Cu3PSe2S2 (Pmn21), electrons by HSE06 + spin-orbit coupling → S at carrier concentration 1e+18 cm⁻³ and T = 300 K -548 μV/K, S at carrier concentration 1e+19 cm⁻³ and T = 300 K -356 μV/K, S at carrier concentration 1e+20 cm⁻³ and T = 300 K -189 μV/K, S at carrier concentration 1e+21 cm⁻³ and T = 300 K -59 μV/K
Ba2BiInSe5 (Cmc2_1), conduction electrons by HSE06 + spin-orbit coupling → S at carrier concentration 1e+18 cm⁻³ and T = 300 K -514 μV/K, S at carrier concentration 1e+19 cm⁻³ and T = 300 K -319 μV/K, S at carrier concentration 1e+20 cm⁻³ and T = 300 K -136 μV/K, S at carrier concentration 1e+21 cm⁻³ and T = 300 K -20 μV/K
BaSrYNbO6 (P-1), conduction electrons by HSE06 + spin-orbit coupling → S at carrier concentration 1e+18 cm⁻³ and T = 300 K -612 μV/K, S at carrier concentration 1e+19 cm⁻³ and T = 300 K -415 μV/K, S at carrier concentration 1e+20 cm⁻³ and T = 300 K -227 μV/K, S at carrier concentration 1e+21 cm⁻³ and T = 300 K -81 μV/K
NaSi (sodium silicide) (C2/c), conduction electrons by r²SCAN + spin-orbit coupling → S at carrier concentration 1e+18 cm⁻³ and T = 300 K -507 μV/K, S at carrier concentration 1e+19 cm⁻³ and T = 300 K -318 μV/K, S at carrier concentration 1e+20 cm⁻³ and T = 300 K -172 μV/K, S at carrier concentration 1e+21 cm⁻³ and T = 300 K -65 μV/K
WMoSe4 (P-6m2), conduction electrons by r²SCAN + spin-orbit coupling (remark: The undoped crystal's own electrons and holes change the coefficient by 10 μV/K or more up to 10¹⁸ per cm³ at 900 K, and the second set's often at heavier doping and lower temperature too. Those values hang on the gap, and on giving electrons and holes the same relaxation time. r2SCAN usually makes a gap too narrow. HSE06 gives these bands a gap of 1.27 eV) → S at carrier concentration 1e+18 cm⁻³ and T = 300 K -597 μV/K, S at carrier concentration 1e+19 cm⁻³ and T = 300 K -400 μV/K, S at carrier concentration 1e+20 cm⁻³ and T = 300 K -217 μV/K, S at carrier concentration 1e+21 cm⁻³ and T = 300 K -75 μV/K
stillwellite-type barium borophosphate, valence-band holes by r²SCAN + spin-orbit coupling → S at carrier concentration 1e+18 cm⁻³ and T = 300 K 616 μV/K, S at carrier concentration 1e+19 cm⁻³ and T = 300 K 418 μV/K, S at carrier concentration 1e+20 cm⁻³ and T = 300 K 231 μV/K, S at carrier concentration 1e+21 cm⁻³ and T = 300 K 81 μV/K
AlH3 (aluminum hydride) (R-3c), conduction electrons by HSE06 + spin-orbit coupling → S at carrier concentration 1e+18 cm⁻³ and T = 300 K -352 μV/K, S at carrier concentration 1e+19 cm⁻³ and T = 300 K -168 μV/K, S at carrier concentration 1e+20 cm⁻³ and T = 300 K -48 μV/K
Cu3PSe4 (copper selenophosphate) (I-42m), conduction electrons by r²SCAN + spin-orbit coupling (remark: The undoped crystal's own electrons and holes change the coefficient by 10 μV/K or more up to 10¹⁸ per cm³ at 300 K, up to 10¹⁹ at 600 K and up to 10²⁰ at 900 K, and the second set's often at heavier doping and lower temperature too. Those values hang on the gap, and on giving electrons and holes the same relaxation time. r2SCAN usually makes a gap too narrow. HSE06 gives these bands a gap of 0.89 eV) → S at carrier concentration 1e+18 cm⁻³ and T = 300 K -415 μV/K, S at carrier concentration 1e+19 cm⁻³ and T = 300 K -243 μV/K, S at carrier concentration 1e+20 cm⁻³ and T = 300 K -90 μV/K, S at carrier concentration 1e+21 cm⁻³ and T = 300 K -32 μV/K
BiNbO4 (Cmc21), electrons by r²SCAN + spin-orbit coupling → S at carrier concentration 1e+18 cm⁻³ and T = 300 K -495 μV/K, S at carrier concentration 1e+19 cm⁻³ and T = 300 K -300 μV/K, S at carrier concentration 1e+20 cm⁻³ and T = 300 K -132 μV/K, S at carrier concentration 1e+21 cm⁻³ and T = 300 K -25 μV/K
CaBe2P2 (P-3m1), valence-band holes by HSE06 + spin-orbit coupling → S at carrier concentration 1e+18 cm⁻³ and T = 300 K 425 μV/K, S at carrier concentration 1e+19 cm⁻³ and T = 300 K 240 μV/K, S at carrier concentration 1e+20 cm⁻³ and T = 300 K 91 μV/K, S at carrier concentration 1e+21 cm⁻³ and T = 300 K 27 μV/K
Ta3B2 (P4/mbm), valence-band holes by r²SCAN + spin-orbit coupling (remark: The undoped crystal's own electrons and holes change the coefficient by 10 μV/K or more up to 10²¹ per cm³ at 300 K, up to 10²¹ at 600 K and up to 10²¹ at 900 K, and the second set's often at heavier doping and lower temperature too. Those values hang on the overlap, and on giving electrons and holes the same relaxation time. r2SCAN can close a real gap) → S at carrier concentration 1e+18 cm⁻³ and T = 300 K 5 μV/K, S at carrier concentration 1e+19 cm⁻³ and T = 300 K 5 μV/K, S at carrier concentration 1e+20 cm⁻³ and T = 300 K 5 μV/K, S at carrier concentration 1e+21 cm⁻³ and T = 300 K 4 μV/K
cubic perovskite CsYbF3, valence-band holes by r²SCAN + spin-orbit coupling (remark: The undoped crystal's own electrons and holes change the coefficient by 10 μV/K or more up to 10²¹ per cm³ at 300 K, up to 10²¹ at 600 K and up to 10²¹ at 900 K, and the second set's often at heavier doping and lower temperature too. Those values, of which some even have their sign reversed, hang on the gap, and on giving electrons and holes the same relaxation time. r2SCAN can close a real gap. HSE06 gives these bands a gap of 1.18 eV; The holes are so heavy that they may hop rather than move in bands, which the calculation assumes) → S at carrier concentration 1e+18 cm⁻³ and T = 300 K -40 μV/K, S at carrier concentration 1e+19 cm⁻³ and T = 300 K -40 μV/K, S at carrier concentration 1e+20 cm⁻³ and T = 300 K -41 μV/K, S at carrier concentration 1e+21 cm⁻³ and T = 300 K -46 μV/K
Ga2SbS4 (P4/nnc), holes by r²SCAN + spin-orbit coupling → S at carrier concentration 1e+18 cm⁻³ and T = 300 K 656 μV/K, S at carrier concentration 1e+19 cm⁻³ and T = 300 K 458 μV/K, S at carrier concentration 1e+20 cm⁻³ and T = 300 K 264 μV/K, S at carrier concentration 1e+21 cm⁻³ and T = 300 K 97 μV/K
Mg4Te3Se (P-4m2), conduction electrons by r²SCAN + spin-orbit coupling → S at carrier concentration 1e+18 cm⁻³ and T = 300 K -317 μV/K, S at carrier concentration 1e+19 cm⁻³ and T = 300 K -139 μV/K, S at carrier concentration 1e+20 cm⁻³ and T = 300 K -41 μV/K
Sr4Hf3ZrO12 (P-1), valence-band holes by HSE06 + spin-orbit coupling → S at carrier concentration 1e+18 cm⁻³ and T = 300 K 798 μV/K, S at carrier concentration 1e+19 cm⁻³ and T = 300 K 600 μV/K, S at carrier concentration 1e+20 cm⁻³ and T = 300 K 402 μV/K, S at carrier concentration 1e+21 cm⁻³ and T = 300 K 208 μV/K
Sr2ScAlSe5 (Cmc2_1), valence-band holes by r²SCAN + spin-orbit coupling → S at carrier concentration 1e+18 cm⁻³ and T = 300 K 489 μV/K, S at carrier concentration 1e+19 cm⁻³ and T = 300 K 297 μV/K, S at carrier concentration 1e+20 cm⁻³ and T = 300 K 139 μV/K, S at carrier concentration 1e+21 cm⁻³ and T = 300 K 37 μV/K